{"formula": "BiNbO4 (bismuth orthoniobate)", "sg": "P2/c", "case": "using the InNbO4 cell parameters", "xc": "SevenNet-0+D3(BJ) (machine-learned potential)", "minimum optical phonon frequency ω_min at the Γ point (imaginary modes negative) [1/cm]": 76.51}
{"formula": "cubic cadmium peroxide", "sg": "Pa-3", "case": "ε_biax = -3.6% in the (110) plane", "xc": "GGA-PBEsol", "minimum optical phonon frequency ω_min at the Γ point (imaginary modes negative) [1/cm]": 68.68, "mean electronic dielectric constant ε∞": 4.563, "n∞ (orientational average)": 2.136}
{"formula": "GeSb2Se4", "sg": "R-3m", "case": "-2.25% [0001] uniaxial strain", "xc": "r2SCAN+rVV10", "minimum optical phonon frequency ω_min at the Γ point (imaginary modes negative) [1/cm]": -26.65}
{"formula": "kesterite CZGS", "xc": "PET-OMat-S (machine-learned potential)", "minimum optical phonon frequency ω_min at the Γ point (imaginary modes negative) [1/cm]": 75.15}
{"formula": "Co3PtGeSi3", "sg": "R3", "xc": "GGA-PBEsol", "minimum optical phonon frequency ω_min at the Γ point (imaginary modes negative) [1/cm]": 108.5}
{"formula": "Rh6AgAuZn4", "sg": "I4/mmm", "xc": "PET-OMat-S (machine-learned potential)", "minimum optical phonon frequency ω_min at the Γ point (imaginary modes negative) [1/cm]": 65.41}
{"formula": "TiNiAg", "sg": "I4mm", "xc": "PET-OMat-S (machine-learned potential)", "minimum optical phonon frequency ω_min at the Γ point (imaginary modes negative) [1/cm]": 153.1}
{"formula": "CoSi (cobalt monosilicide)", "sg": "Pnma", "case": "+1% [010] uniaxial strain", "xc": "HSE", "minimum optical phonon frequency ω_min at the Γ point (imaginary modes negative) [1/cm]": -171.9}
{"formula": "BaBi2Nb2O9 (BBN)", "sg": "I4/mmm", "xc": "MACE-MPA-0+D3(BJ) (machine-learned potential)", "minimum optical phonon frequency ω_min at the Γ point (imaginary modes negative) [1/cm]": -65.87}
{"formula": "PbMgSSe", "sg": "C2/m", "xc": "r²SCAN", "minimum optical phonon frequency ω_min at the Γ point (imaginary modes negative) [1/cm]": 30.85}
{"formula": "MgCuZn2Se4", "sg": "I-42m", "xc": "HSE", "minimum optical phonon frequency ω_min at the Γ point (imaginary modes negative) [1/cm]": 69.33}
{"formula": "MgLu3O", "sg": "Pm-3m", "case": "ε_biax = +1% in the (111) plane", "xc": "HSE", "minimum optical phonon frequency ω_min at the Γ point (imaginary modes negative) [1/cm]": 99.98}
{"formula": "Na3In2GaO6", "sg": "P-31m", "case": "-1% [0001] uniaxial strain", "xc": "GGA-PBEsol", "minimum optical phonon frequency ω_min at the Γ point (imaginary modes negative) [1/cm]": 83.92, "mean electronic dielectric constant ε∞": 3.829, "n∞ (orientational average)": 1.957, "Δn (ne − no)": -0.230}
{"formula": "ordered LaTa0.5Nb1.5Ir2", "sg": "C222", "xc": "PET-OMat-S (machine-learned potential)", "minimum optical phonon frequency ω_min at the Γ point (imaginary modes negative) [1/cm]": 60.87}
{"formula": "Cs2KMoBrF5", "sg": "I4mm", "case": "ε_biax = -1.5% in the (001) plane", "xc": "r²SCAN", "minimum optical phonon frequency ω_min at the Γ point (imaginary modes negative) [1/cm]": 49.30}
{"formula": "MgAgGaSe3", "sg": "Cm", "xc": "r²SCAN", "minimum optical phonon frequency ω_min at the Γ point (imaginary modes negative) [1/cm]": 35.34}
{"formula": "CsNa2InCl6", "sg": "R3", "xc": "GGA-PBEsol", "minimum optical phonon frequency ω_min at the Γ point (imaginary modes negative) [1/cm]": 27.22, "mean electronic dielectric constant ε∞": 2.801, "n∞ (orientational average)": 1.674, "Δn (ne − no)": -0.010}
{"formula": "KBaAgVSe4", "sg": "I-4", "xc": "GGA-PBEsol", "minimum optical phonon frequency ω_min at the Γ point (imaginary modes negative) [1/cm]": 26.77}
{"formula": "Zr2SiAsTe2", "sg": "P-4m2", "case": "ε_biax = +0.75% in the (001) plane", "xc": "r2SCAN+D3(BJ)", "minimum optical phonon frequency ω_min at the Γ point (imaginary modes negative) [1/cm]": 67.99}
{"formula": "ordered Al0.25In0.75S", "sg": "Pm-3m", "xc": "HSE", "minimum optical phonon frequency ω_min at the Γ point (imaginary modes negative) [1/cm]": -127.4}
{"formula": "C8H20AsLiO4", "sg": "C2/c", "case": "at p = 6 GPa", "xc": "SevenNet-l3i5+D3(BJ) (machine-learned potential)", "minimum optical phonon frequency ω_min at the Γ point (imaginary modes negative) [1/cm]": 33.44}
{"formula": "LiPbNO", "sg": "R3m", "xc": "GGA-PBEsol", "minimum optical phonon frequency ω_min at the Γ point (imaginary modes negative) [1/cm]": 91.91, "direction-averaged lattice contribution to the thermal conductivity at room temperature [W/m-K]": 9.874, "κL (⊥ c, 300 K) [W/m-K]": 12.01, "average lattice thermal conductivity of the isotopically pure crystal at room temperature [W/m-K]": 9.908}
{"formula": "Mg4ZnS5", "sg": "I-4m2", "xc": "SevenNet-0 (machine-learned potential)", "minimum optical phonon frequency ω_min at the Γ point (imaginary modes negative) [1/cm]": 72.21}
{"formula": "ordered Mg0.5Hg0.5S", "sg": "R3m", "xc": "r²SCAN", "minimum optical phonon frequency ω_min at the Γ point (imaginary modes negative) [1/cm]": 44.72, "κL (⊥ c, 300 K) [W/m-K]": 4.321, "average lattice thermal conductivity of the isotopically pure crystal at room temperature [W/m-K]": 3.477}
{"formula": "CaRh3Ga2", "sg": "P6/mmm", "xc": "HSE", "minimum optical phonon frequency ω_min at the Γ point (imaginary modes negative) [1/cm]": 45.52}
{"formula": "Mg2Zn2STe2Se", "sg": "Pm", "case": "on the lattice of Cd2Zn2STe2Se", "xc": "PET-OMAD-S (machine-learned potential)", "minimum optical phonon frequency ω_min at the Γ point (imaginary modes negative) [1/cm]": 40.05}
{"formula": "Pd2PtCu5", "sg": "Cmmm", "xc": "PET-OMat-S (machine-learned potential)", "minimum optical phonon frequency ω_min at the Γ point (imaginary modes negative) [1/cm]": 69.89}
{"formula": "HfNiP", "sg": "P-6m2", "case": "ε_biax = +1.2% in the (0001) plane", "xc": "GGA-PBEsol", "minimum optical phonon frequency ω_min at the Γ point (imaginary modes negative) [1/cm]": 134.3}
{"formula": "MoAs (molybdenum monoarsenide)", "sg": "P4/nmm", "xc": "PET-OMAD-S (machine-learned potential)", "minimum optical phonon frequency ω_min at the Γ point (imaginary modes negative) [1/cm]": 125.7}
{"formula": "Cs5H3F2", "sg": "C2/m", "case": "ε_biax = -1.2% in the (001) plane", "xc": "r²SCAN", "minimum optical phonon frequency ω_min at the Γ point (imaginary modes negative) [1/cm]": 36.41, "mean electronic dielectric constant ε∞": 2.664, "n∞ (orientational average)": 1.632}
{"formula": "MnPd5P", "sg": "P4/mmm", "xc": "r²SCAN", "minimum optical phonon frequency ω_min at the Γ point (imaginary modes negative) [1/cm]": 85.41}
{"formula": "W2GeP", "sg": "P4mm", "xc": "HSE", "minimum optical phonon frequency ω_min at the Γ point (imaginary modes negative) [1/cm]": 147.8}